First-principles data

DFT-r2SCAN gives Mg2Cu2BiSb (P-4m2, No. 115) a volume of the unit cell (Z = 2) of 246.8 Å³.